r2SCAN meta-GGA predicts that BaCuZnGe2 in I-4m2 has a modulus of elasticity in shear of 41.6 GPa, a Young's modulus of elasticity of 103 GPa, a Poisson ratio (ν) of 0.24, a D_calc of 6.60 g/cm^3, a bulk modulus −V(∂P/∂V) of 66.0 GPa and a universal anisotropy index A^U of 0.33.
r2SCAN meta-GGA predicts that Al2Ir2CoMnZr2 in P-4m2 has a modulus of elasticity in shear of 71.6 GPa, a Young's modulus of elasticity of 188 GPa, a Poisson ratio (ν) of 0.31, a D_calc of 9.77 g/cm^3, a bulk modulus −V(∂P/∂V) of 169 GPa and a universal anisotropy index A^U of 0.91.
r2SCAN meta-GGA gives PdRh2CoSc4 in R-3m a modulus of elasticity in shear of 55.8 GPa, a Young's modulus of elasticity of 146 GPa, a Poisson ratio (ν) of 0.31, a D_calc of 6.84 g/cm^3, a bulk modulus −V(∂P/∂V) of 127 GPa and a universal anisotropy index A^U of 0.00.
r2SCAN meta-GGA predicts that CuCoMnGe2 in Pmma has a modulus of elasticity in shear of 73 GPa and a Young's modulus of elasticity of 186 GPa.
r²SCAN+rVV10 gives Ti6Sc5B10C6 in P3m1 a modulus of elasticity in shear of 201 GPa and a Young's modulus of elasticity of 463 GPa.
r2SCAN meta-GGA gives Ba3V2O3S4 in P63 a modulus of elasticity in shear of 19.7 GPa, a Young's modulus of elasticity of 52.2 GPa, a Poisson ratio (ν) of 0.32, a D_calc of 4.27 g/cm^3, a bulk modulus −V(∂P/∂V) of 49.3 GPa and a universal anisotropy index A^U of 0.40.
r2SCAN meta-GGA predicts that AgPd2Fe in P4/mmm has a modulus of elasticity in shear of 50.7 GPa, a Young's modulus of elasticity of 137 GPa, a Poisson ratio (ν) of 0.35, a D_calc of 10.4 g/cm^3, a bulk modulus −V(∂P/∂V) of 150 GPa and a universal anisotropy index A^U of 1.2.
r2SCAN meta-GGA gives Hf5Cd3O13 in R-3 a modulus of elasticity in shear of 67 GPa and a Young's modulus of elasticity of 178 GPa.
r²SCAN+rVV10 gives GdCsS2 in R-3m a modulus of elasticity in shear of 27.4 GPa, a Young's modulus of elasticity of 68.7 GPa, a Poisson ratio (ν) of 0.25, a D_calc of 5.02 g/cm^3, a bulk modulus −V(∂P/∂V) of 46.1 GPa and a universal anisotropy index A^U of 0.63.
DFT (PBEsol) predicts that Sc3Zr3NiSb2 in P-62m has a modulus of elasticity in shear of 53 GPa and a Young's modulus of elasticity of 135 GPa.
r²SCAN+rVV10 predicts that AuPS2 in Pm has a modulus of elasticity in shear of 17.3 GPa, a Young's modulus of elasticity of 43.9 GPa, a Poisson ratio (ν) of 0.27, a D_calc of 5.53 g/cm^3, a bulk modulus −V(∂P/∂V) of 23.8 GPa and a universal anisotropy index A^U of 7.1.
r2SCAN meta-GGA gives SrPt2GaGe in P4/nmm a modulus of elasticity in shear of 20.5 GPa, a Young's modulus of elasticity of 57.9 GPa, a Poisson ratio (ν) of 0.41, a D_calc of 10.4 g/cm^3, a bulk modulus −V(∂P/∂V) of 105 GPa and a universal anisotropy index A^U of 3.9.
r2SCAN meta-GGA predicts that Y2LaS4 in Cmcm has a modulus of elasticity in shear of 38.8 GPa, a Young's modulus of elasticity of 100 GPa, a Poisson ratio (ν) of 0.29, a D_calc of 4.39 g/cm^3, a bulk modulus −V(∂P/∂V) of 78.0 GPa and a universal anisotropy index A^U of 0.33.
r²SCAN+rVV10 predicts that EuBr3·6H2O in P2/c has a modulus of elasticity in shear of 8.4 GPa, a Young's modulus of elasticity of 22.3 GPa, a Poisson ratio (ν) of 0.33, a D_calc of 3.09 g/cm^3, a bulk modulus −V(∂P/∂V) of 21.3 GPa and a universal anisotropy index A^U of 0.70.
r2SCAN meta-GGA gives SnRu3Sc2 in P-3m1 a modulus of elasticity in shear of 78.6 GPa, a Young's modulus of elasticity of 205 GPa, a Poisson ratio (ν) of 0.30, a D_calc of 8.73 g/cm^3, a bulk modulus −V(∂P/∂V) of 172 GPa and a universal anisotropy index A^U of 0.03.
r²SCAN+rVV10 predicts that In4CdP4Se in I-4 has a modulus of elasticity in shear of 28 GPa and a Young's modulus of elasticity of 73 GPa.
r2SCAN meta-GGA gives AlCoTa4 in P4/mcc a modulus of elasticity in shear of 107 GPa, a Young's modulus of elasticity of 272 GPa, a Poisson ratio (ν) of 0.28, a D_calc of 13.7 g/cm^3, a bulk modulus −V(∂P/∂V) of 202 GPa and a universal anisotropy index A^U of 0.13.
r2SCAN meta-GGA gives SrYRh4 in F-43m a modulus of elasticity in shear of 52 GPa and a Young's modulus of elasticity of 140 GPa.
r²SCAN+U predicts that SrLaMnNbO6 in Pc has a modulus of elasticity in shear of 64.7 GPa, a Young's modulus of elasticity of 169 GPa, a Poisson ratio (ν) of 0.31, a D_calc of 5.90 g/cm^3, a bulk modulus −V(∂P/∂V) of 146 GPa and a universal anisotropy index A^U of 0.15.
r2SCAN meta-GGA predicts that Pt2BaGe2 in Cmcm has a modulus of elasticity in shear of 25.1 GPa, a Young's modulus of elasticity of 66.6 GPa, a Poisson ratio (ν) of 0.33, a D_calc of 9.65 g/cm^3, a bulk modulus −V(∂P/∂V) of 58.6 GPa and a universal anisotropy index A^U of 5.0.
r2SCAN meta-GGA predicts that Ta3Nb3Sn2 in R32 has a modulus of elasticity in shear of 24 GPa and a Young's modulus of elasticity of 69 GPa.
r2SCAN meta-GGA predicts that VGaO4 in P-1 has a modulus of elasticity in shear of 49 GPa and a Young's modulus of elasticity of 128 GPa.
r²SCAN+rVV10 gives CdLi4P2 in Cc a modulus of elasticity in shear of 39 GPa and a Young's modulus of elasticity of 93 GPa.
r²SCAN+rVV10 predicts that In2PtNa in Fm-3m has a modulus of elasticity in shear of 30.1 GPa and a Young's modulus of elasticity of 81 GPa.
r2SCAN meta-GGA gives FeTaAs in Pnma a modulus of elasticity in shear of 83 GPa.
r2SCAN meta-GGA gives B19 RhMo a modulus of elasticity in shear of 140 GPa and a Young's modulus of elasticity of 360 GPa.
r2SCAN meta-GGA predicts that GaPdCaSr in Amm2 has a modulus of elasticity in shear of 16.3 GPa, a Young's modulus of elasticity of 42.1 GPa, a Poisson ratio (ν) of 0.30, a D_calc of 4.56 g/cm^3, a bulk modulus −V(∂P/∂V) of 33.9 GPa and a universal anisotropy index A^U of 0.39.
r2SCAN meta-GGA gives BaIrGe3 in I4mm a modulus of elasticity in shear of 48.0 GPa, a Young's modulus of elasticity of 122 GPa, a Poisson ratio (ν) of 0.27, a D_calc of 8.53 g/cm^3, a bulk modulus −V(∂P/∂V) of 89.8 GPa and a universal anisotropy index A^U of 0.02.
r2SCAN meta-GGA predicts that pyrochlore Ti2Lu2O7 in Fd-3m has a modulus of elasticity in shear of 112 GPa, a Young's modulus of elasticity of 284 GPa, a Poisson ratio (ν) of 0.27, a D_calc of 7.41 g/cm^3, a bulk modulus −V(∂P/∂V) of 211 GPa and a universal anisotropy index A^U of 0.06. Experiment gives it a density of 7290 kg/m³.
r²SCAN+U gives V3SrO7 in Pmmn a modulus of elasticity in shear of 23.0 GPa, a Young's modulus of elasticity of 60.2 GPa, a Poisson ratio (ν) of 0.31, a D_calc of 3.92 g/cm^3, a bulk modulus −V(∂P/∂V) of 34.8 GPa and a universal anisotropy index A^U of 21.
r2SCAN meta-GGA predicts that RuMo2B2 in Pnnm has a modulus of elasticity in shear of 166 GPa, a Young's modulus of elasticity of 424 GPa, a Poisson ratio (ν) of 0.28, a D_calc of 9.49 g/cm^3, a bulk modulus −V(∂P/∂V) of 318 GPa and a universal anisotropy index A^U of 0.24.
r²SCAN+rVV10 predicts that InAg2GeSe4 in Pmn21 has a modulus of elasticity in shear of 12.5 GPa, a Young's modulus of elasticity of 34.5 GPa, a Poisson ratio (ν) of 0.38, a D_calc of 5.62 g/cm^3, a bulk modulus −V(∂P/∂V) of 44.6 GPa and a universal anisotropy index A^U of 0.71.